First-principles data

Calculations on Hg8SeTe7 in R3m with DFT-r2SCAN yield a cell volume (hexagonal axes, 48 atoms) of 1671 Å³ and a volume per atom of 34.82 Å³.

Calculations on Li2LaScO4 in I-42m with DFT-HSE06 yield a unit cell volume of 195.0 Å³ and a number of formula units Z of 2.

With r²SCAN+rVV10, we obtain for CuAgWS4 in I222 a unit-cell volume of 314.5 Å³ and a number of atoms in the cell of 14.

With r²SCAN+rVV10, we obtain for SrNiSiN in P4/nmm a unit-cell volume of 122.6 Å³ and a number of formula units Z of 2.

With DFT-r2SCAN, we obtain for ZrNi4Si3 in P4/mmm a unit-cell volume (8 atoms) of 104.0 Å³.

Calculations on NbMo2Se2Te4 in P3m1 with DFT (LDA) yield a unit cell volume of 211.7 Å³ and a number of formula units Z of 1.

Calculations on PdAg4Zn5 in P4/mmm with DFT-PBEsol yield a volume of the unit cell of 148.7 Å³ and a number of formula units Z of 1.

With DFT-PBEsol, we obtain for K2Na2PoTe in P4/nmm a unit cell volume of 423.5 Å³ and a number of formula units Z of 2.